{"formula": "Fe6Rh2N", "sg": "Cmmm", "xc": "DFT-r2SCAN", "net magnetisation per formula unit [μ_B]": 18.7}
{"formula": "NdCu₂BiO₂Se₂", "sg": "P4mm, no. 99", "xc": "PBEsol+U", "remark": "another spin order may be lower", "total magnetic moment per formula unit [μB]": 3.00}
{"formula": "DyPd2Sn", "sg": "Fm-3m", "xc": "SOGGA", "remark": "other calculations of this phase find no net moment", "net moment per formula unit [μB]": 4.81}
{"formula": "Ni₃Au", "sg": "P6₃/mmc, no. 194", "xc": "r2SCAN+rVV10", "remark": "another spin order may be lower", "net magnetic moment [μB per formula unit]": 2.03}
{"formula": "AgPtAuO2", "sg": "C2/m", "xc": "DFT-r2SCAN", "magnetic moment [μB per formula unit]": 0.00}
{"formula": "Sc₂GaO₃(BO₃)", "sg": "P2₁/m, no. 11", "xc": "DFT-r2SCAN", "magnetic moment [μB/formula unit]": 0.00}
{"formula": "Ta₂O₅", "sg": "C2, no. 5", "xc": "r2SCAN+rVV10", "total spin moment [μB/formula unit]": 0.00}
{"formula": "CeAgAs₂", "sg": "P4/nmm, no. 129", "xc": "DFT-r2SCAN", "net moment per formula unit [μB]": 0.40}
{"formula": "Rb₂VOF₅", "sg": "Cmcm, no. 63", "xc": "PBE+U", "total spin moment [μB/formula unit]": 0.00}
{"formula": "RuPd8", "sg": "I4/mmm", "xc": "DFT (LDA)", "total spin moment per formula unit [μB]": 1.87}
{"formula": "La₄SnBi₂", "sg": "I4̄2d, no. 122", "xc": "r2SCAN+rVV10", "total spin moment per formula unit [μB]": 1.80}
{"formula": "La6Co13Tl", "sg": "I4/mcm", "xc": "DFT-r2SCAN", "magnetic moment per formula unit [μB]": 20.50}